Within GGA-PBEsol, Hf3ZrRh2 in P4/mmm is found to have a volume of the conventional unit cell of 110.5 Å³, a number of formula units Z of 1 and a volume per atom of 18.42 Å³. orthorhombic Ba4SeSTe2 in No. 25 was studied in SCAN, where its volume of the conventional unit cell (8 atoms) equals 313.9 Å³. Within GGA-PBE, cubic CsYbCl3 in No. 221 is found to have a volume of the conventional unit cell of 164.4 Å³, a number of formula units Z of 1 and a volume per atom of 32.89 Å³. Within r2SCAN meta-GGA, monoclinic SrTiOsO6 in No. 5 is found to have a volume of the conventional unit cell of 495.7 Å³ and a number of atoms in the cell of 36.